Simulation summary

Formula; Symmetry; Method; Result
cubic TiBr₄; -; r2SCAN+D3; "cell volume V (40 atoms) 1391 Å³; volume per atom 34.77 Å³"
In3AsS3; P21/m; HSE06; "volume of the unit cell (Z = 2) 324.9 Å³; volume per atom 23.21 Å³"
Zn₄SnSiO₈; I-4, no. 82; PBEsol; "conventional cell volume 344.7 Å³; number of formula units Z 2"
Mn₅Be₂CN; Pmm2, no. 25; r2SCAN+rVV10; "unit cell volume 102.3 Å³; number of formula units Z 1"
NdAg₇Mn₇InF₄₈; P1, no. 1; r2SCAN+U; conventional cell volume (64 atoms) 839.7 Å³
BaAg2SiS3Se; Cmc21; HSE06; volume of the conventional unit cell (Z = 4) 769.8 Å³
CsCl-type CaO; -; rigid-ion Morse (force field); volume of the conventional unit cell (2 atoms) 23.92 Å³
Ti3Hf3Al2C4; P-3m1; PET-OMat-S (machine-learned potential); "unit cell volume 169.6 Å³; number of formula units Z 1; volume per atom 14.14 Å³"
TiVSi₄; Amm2, no. 38; PBEsol; cell volume V (12 atoms) 159.5 Å³
Pt₂Pd₂Co₅; C2/m, no. 12; MACE-MPA-0 (machine-learned potential); "unit cell volume 237.5 Å³; number of atoms in the cell 18; volume per atom 13.20 Å³"
Co₂Pt₈ZnCd; I4/mmm, no. 139; PBEsol; "unit cell volume 346.0 Å³; number of formula units Z 2; volume per atom 14.42 Å³"
spinel CoNi2S4; Fd-3m; PET-OMat-S (machine-learned potential); "conventional cell volume 823.2 Å³; number of formula units Z 8"
IrGa₂; Immm, no. 71; r2SCAN; "conventional cell volume 101.5 Å³; number of atoms in the cell 6"
RbFeCl4; I-42m; r2SCAN+rVV10; "unit cell volume 383.6 Å³; number of formula units Z 2; volume per atom 31.97 Å³"
AgSbS₂; R-3m, no. 166; LDA; "unit cell volume (hexagonal axes) 239.5 Å³; number of atoms in the cell 12"
MnFePtNi₉; P3m1, no. 156; MACE-MPA-0 (machine-learned potential); "volume of the unit cell 139.6 Å³; number of formula units Z 1; volume per atom 11.64 Å³"